Computed values

Hf₃ZnSi₃ (C2/m, no. 12) by r²SCAN → net moment m per formula unit 0.00 μ_B
Na2NiTcO4 (P2/m) by r2SCAN+U (remark: the magnetic order is undecided) → net moment m per formula unit 0.00 μ_B
(CO₂)₂(SO₃) (C2, no. 5) by r2SCAN+rVV10 → net moment m per formula unit 0.00 μ_B
Zr₂V₃Ru (P6₃/mmc, no. 194) by GGA-PBE → net moment m per formula unit 0.00 μ_B
TaMo₂N₄ (Pmma, no. 51) by r²SCAN → net moment m per formula unit 0.00 μ_B
V₃BO₆ (Pnma, no. 62) by r2SCAN+U+rVV10 (remark: the magnetic order is undecided) → net moment m per formula unit 6.0 μ_B
Cs₂Cd₂In (I4/mmm, no. 139) by r²SCAN → net moment m per formula unit 0.00 μ_B
Sc₃Zr₄Pd₄ (I4/mmm, no. 139) by r²SCAN (remark: the magnetic order is undecided) → net moment m per formula unit 1.59 μ_B
K₄Zr₃V₂O₁₂ (P3̄m1, no. 164) by r²SCAN (remark: another spin order may be lower) → net moment m per formula unit 2.00 μ_B
Ba₃Hf₂O₇ (I4/mmm, no. 139) by HSE06 → net moment m per formula unit 0.00 μ_B
Fe₃Pt₄Cu (P4/mmm, no. 123) by r²SCAN → net moment m per formula unit 11.33 μ_B
Cu6MnWSe8 (P-4m2) by r²SCAN → net moment m per formula unit 3.00 μ_B
RbZn₂As₂H (I4mm, no. 107) by r²SCAN → net moment m per formula unit 0.00 μ_B
Li₂MnScS₄ (P2/m, no. 10) by r²SCAN → net moment m per formula unit 4.0 μ_B
Gd₂CuTiO₆ (Pmc2₁, no. 26) by r2SCAN+U (remark: the magnetic order is undecided) → net moment m per formula unit 0.33 μ_B
VNiGeSi (Pmn2₁, no. 31) by LAK (remark: another spin order may be lower) → net moment m per formula unit 1.04 μ_B
Sc3Mn2IrSn3 (Amm2) by GGA-PBEsol (remark: another spin order may be lower) → net moment m per formula unit 6.09 μ_B
PtIrTe₃ (R3̄m, no. 166) by r2SCAN+rVV10 → net moment m per formula unit 0.00 μ_B
Pr₃Hg₈ (R3̄m, no. 166) by r²SCAN (remark: 4f moments left out) → net moment m per formula unit 0.00 μ_B
In₃GeO₆ (Cmc2₁, no. 36) by r²SCAN → net moment m per formula unit 0.00 μ_B
TlSc₈Se₃S₉ (Pm, no. 6) by r²SCAN → net moment m per formula unit 0.00 μ_B
Li₂BaSiTe₄ (I4̄2m, no. 121) by GGA-PBE → net moment m per formula unit 0.00 μ_B
VRuIr2O8 (Immm) by SCAN (remark: another spin order may be lower) → net moment m per formula unit 1.48 μ_B
ScHf₃O (Pm3̄m, no. 221) by r²SCAN → net moment m per formula unit 0.00 μ_B